r²SCAN+rVV10 gives amorphous C65H35 at 1.672 g/cm³ (remark: a learned potential made the glass) a Young's modulus of 97.386 GPa, a mean coordination of 3.194, a mean bond length of 1.438 Å, a formation energy of 0.181 eV/atom and a pressure of 1.131 GPa.

r²SCAN gives hexagonal SrZr2N3 in P6_3mc a volume of 13.7 Å³ per atom.

r²SCAN+rVV10 with HSE06 band edges gives a MoTe2 (0001) [P6_3/mmc]/ZrO2 (111) [Fm-3m] junction a valence offset (film less substrate) of 2.21 eV and a conduction offset (film less substrate) of -1.58 eV.

r²SCAN+rVV10 gives cubic antiperovskite Sr3BiN an elastic constant (C11) of 107 GPa, an elastic constant (C12) of 20.5 GPa and an elastic constant (C44) of 40.5 GPa.

HSE06 gives a neutral vanadium vacancy (site 2 of 3) in monoclinic Ti5V3C4 in Cm (36-atom supercell, elemental reference states) (remark: doubtful: it includes the strain energy of another functional's geometry) a defect formation energy of 4.61 eV.

r²SCAN+rVV10 with HSE06 band edges gives Mg substituting for Ca in rock salt CaSe (growth conditions most conducive to defect formation) a formation energy with Fermi level in mid gap of 0.27 eV.

r²SCAN predicts that monoclinic Sr2Cu(PO4)2 in C2/m (at T = 600 K) has a lattice thermal conductivity (a) of 1.6 W/(m K), a lattice thermal conductivity (b) of 1.9 W/(m K) and a lattice thermal conductivity (c) of 1.3 W/(m K).

r²SCAN+rVV10 gives amorphous Hf55Sc45 oxide (remark: a learned potential made the glass) an electronic dielectric constant of 4.38 and a static dielectric constant of 19.9.

r²SCAN+rVV10 predicts that monoclinic InS in C2/m has a hole density of states mass of 0.70 m_e, an effective density of valence states at 300 K of 1.5e+19 per cm³ and a distance to the next valence band of 1.12 eV.

PBEsol gives tetragonal Zn3CoN in P4/mmm a net moment of 0.12 μB per atom.

r²SCAN+U predicts that monoclinic CuMnIrO6 in C2/c has a bulk over shear modulus of 2.10, a longitudinal sound speed of 5.66 km/s, a transverse sound speed of 3.06 km/s, a mean sound speed of 3.41 km/s, a Debye temperature of 469 K and a minimum lattice thermal conductivity of 1.4 W/(m K).

r²SCAN+rVV10 with HSE06 band edges predicts that a SiO2 (101) [P4_12_12]/Ba5Ta4O15 (0001) [P-3m1] junction has a valence offset (film less substrate) of -3.75 eV and a conduction offset (film less substrate) of -0.547 eV.

r²SCAN+rVV10 gives P4/mmm TiAl(101) on C2/c Ta2O5(100) (remark: this method failed a lab check: work of separation) a work of separation of 2.20 J/m².

WC predicts that orthorhombic Al2Ga2N2PAs in Amm2 (Amm2 configuration, 50% heteroatomic pairs) has a density of states within about 0.4 eV of the Fermi level of 0.098 states/eV per atom.

r²SCAN gives monoclinic VP4 in C2/c a largest spin moment within a sphere of 1.62 μB.

LAK predicts that orthorhombic BaSn2O3 in Imma (remark: doubtful: it includes the strain energy of another functional's geometry) has an energy of formation of -2.05 eV per atom.

r²SCAN gives monoclinic Mn3Pd2Au6 in C2/m a states at the Fermi level per eV per atom of its element (Mn 3d) of 0.19, a states at the Fermi level per eV per atom of its element (Pd 4d) of 0.20 and a states at the Fermi level per eV per atom of its element (Au 5d) of 0.054.

a search for surface states (r²SCAN) predicts that rhombohedral Ag3NSeO3 in R3c has a calculated reach of empty surface states into the gap of 0.00 eV, a calculated reach of filled surface states into the gap of 0.05 eV and a calculated part of the gap that surface states fill of 0.05 eV.

HSE06 predicts that rhombohedral Ba3Sc2H6O3 in R-3c has a calculated least direct gap of 3.75 eV and a calculated band gap with spin-orbit coupling of 3.63 eV.

r²SCAN+rVV10 gives triclinic C17H16O5 in P-1 a mean electron mass of 42.00 electron masses.

PET-MAD-S 1.6 (machine-learned potential) predicts that tetragonal CaMg2Au2 in I4/mmm has a lowest optical phonon at the zone centre (negative if imaginary) of 69.92 cm⁻¹.

r²SCAN predicts that Ba3MoO6 in C2/m (remark: has imaginary modes) has a most imaginary phonon frequency of -42 cm-1 and a highest phonon frequency of 760 cm-1.

HSE06 predicts that MgCd2BeSSe3 in Pm has a lowest optical phonon at the zone centre (negative if imaginary) of 28.60 cm⁻¹.

r²SCAN predicts that Cu2ZnSiSe2S2 in Fmm2 has a mean on site force constant (Cu) of 69 N/m, a mean on site force constant (Zn) of 92 N/m, a mean on site force constant (Si) of 244 N/m, a mean on site force constant (Se) of 159 N/m and a mean on site force constant (S) of 165 N/m.

r²SCAN+rVV10 predicts that hexagonal Sc3Sb2Te in P6_3/mmc has a shear modulus of 42.9 GPa, a Young's modulus of 107 GPa, a Poisson ratio of 0.25, a density of 5.55 g/cm³, a hydrostatic bulk modulus of 71.7 GPa and a universal anisotropy index of 0.39.

r²SCAN+rVV10 gives orthorhombic KTlHgSe2 in Pccm an electrons per atom (filled shells, K 3p) of 6.0, a band centre from the valence band top (filled shells, K 3p) of -13.79 eV, an electrons per atom (filled shells, Tl 6s) of 2.0, a band centre from the valence band top (filled shells, Tl 6s) of -4.54 eV, an electrons per atom (filled shells, Tl 6p) of 1.0 and an electrons per atom (filled shells, Hg 5d) of 9.9.

r²SCAN+U gives triclinic V4O3F9 in P1 an electrons per atom (filled shells, V 3d) of 2.9, a band centre from the valence band top (filled shells, V 3d) of -3.55 eV, an electrons per atom (filled shells, O 2p) of 4.6, a band centre from the valence band top (filled shells, O 2p) of -3.99 eV, an electrons per atom (filled shells, F 2p) of 5.6 and a band centre from the valence band top (filled shells, F 2p) of -4.96 eV.

r²SCAN+U gives tetragonal CuCoO2 in P4_2/mmc a largest atomic moment of 2.43 μB, a magnetisation of 0.00 T and a lead of parallel spins over the best other order of -36 meV per magnetic atom.

r²SCAN gives hexagonal Sc10Sn3As3 in P-62m a states at Fermi level with spin-orbit coupling of 0.63 per eV per atom.

r²SCAN predicts that tetragonal HoZnSn2 in P4/nmm (remark: 4f levels left out) has a calculated band gap of 0.00 eV.

r²SCAN+rVV10 predicts that the (01-1) face of triclinic CuSeO4·5H2O in P-1 (top layer H (out of SeH), then OH (out of O2H), O (out of OH), H, H (out of OH), O (out of O2H), OH, Se (out of SeH) and H) has a filled surface states above valence top of 0.31 eV, an empty surface states below conduction bottom of 0.19 eV and a tensile surface stress averaged over directions of 0.0 N/m.

r²SCAN gives cubic NbFe4Ag in F-43m an interband ε2 (3 eV) of 18 and an interband ε2 (5 eV) of 8.8.